{"compound": "RuB", "space_group": "P-6m2", "method": "DFT-r2SCAN", "formation energy relative to the convex hull [meV atom⁻¹]": 0.0, "cohesive energy Ec [eV atom⁻¹]": 6.60, "electronic density of states at the Fermi level N(EF) [per eV per atom]": 0.25, "bare Sommerfeld coefficient [mJ/(mol K²)]": 1.18, "theoretical density [g/cm^3]": 9.24}
{"compound": "monoclinic WN", "space_group": "Cm", "method": "DFT-r2SCAN", "formation energy relative to the convex hull [meV atom⁻¹]": 31, "cohesive energy Ec [eV atom⁻¹]": 6.83, "electronic density of states at the Fermi level N(EF) [per eV per atom]": 0.10, "bare Sommerfeld coefficient [mJ/(mol K²)]": 0.50, "theoretical density [g/cm^3]": 15.09, "spin-orbit-corrected formation energy per atom [eV atom⁻¹]": -0.425, "observed": "WN (phase not stated): density 15940 kg/m³, or 15.94 g/cm³; WN (δ, WC-type, P-6m2): formation enthalpy -24.5 kJ/mol, or -0.127 eV/atom (298 K)"}
{"compound": "monoclinic Co2Ga9", "space_group": "P21/c", "method": "DFT-r2SCAN", "formation energy relative to the convex hull [meV atom⁻¹]": 29, "cohesive energy Ec [eV atom⁻¹]": 3.29, "electronic density of states at the Fermi level N(EF) [per eV per atom]": 0.23, "bare Sommerfeld coefficient [mJ/(mol K²)]": 6.1, "theoretical density [g/cm^3]": 7.43}
{"compound": "rhombohedral Ni3AuAs8", "space_group": "R-3", "method": "DFT-r2SCAN", "formation energy relative to the convex hull [meV atom⁻¹]": 20, "cohesive energy Ec [eV atom⁻¹]": 3.56, "electronic density of states at the Fermi level N(EF) [per eV per atom]": 0.29, "bare Sommerfeld coefficient [mJ/(mol K²)]": 8.3, "theoretical density [g/cm^3]": 8.01, "spin-orbit-corrected formation energy per atom [eV atom⁻¹]": -0.208}
{"compound": "monoclinic Au(SeH)Se", "space_group": "C2/m", "method": "r²SCAN+rVV10", "formation energy relative to the convex hull [meV atom⁻¹]": 35, "cohesive energy Ec [eV atom⁻¹]": 2.90, "electronic density of states at the Fermi level N(EF) [per eV per atom]": 0.04, "bare Sommerfeld coefficient [mJ/(mol K²)]": 0.40, "theoretical density [g/cm^3]": 7.28, "spin-orbit-corrected formation energy per atom [eV atom⁻¹]": -0.020}
{"compound": "trigonal Ba3Fe2ZrO9", "space_group": "P-3m1", "method": "r²SCAN+U", "formation energy relative to the convex hull [meV atom⁻¹]": 41, "electronic density of states at the Fermi level N(EF) [per eV per atom]": 0.08, "bare Sommerfeld coefficient [mJ/(mol K²)]": 2.9, "theoretical density [g/cm^3]": 6.38}
{"compound": "orthorhombic Y3ScGa2", "space_group": "Ibam", "method": "DFT-r2SCAN", "formation energy relative to the convex hull [meV atom⁻¹]": 64, "cohesive energy Ec [eV atom⁻¹]": 4.17, "electronic density of states at the Fermi level N(EF) [per eV per atom]": 0.51, "bare Sommerfeld coefficient [mJ/(mol K²)]": 7.20, "theoretical density [g/cm^3]": 4.91}
{"compound": "tetragonal ZrPdAl2", "space_group": "P4/mmm", "method": "DFT-r2SCAN", "formation energy relative to the convex hull [meV atom⁻¹]": 66, "cohesive energy Ec [eV atom⁻¹]": 4.98, "electronic density of states at the Fermi level N(EF) [per eV per atom]": 0.31, "bare Sommerfeld coefficient [mJ/(mol K²)]": 2.92, "theoretical density [g/cm^3]": 6.29}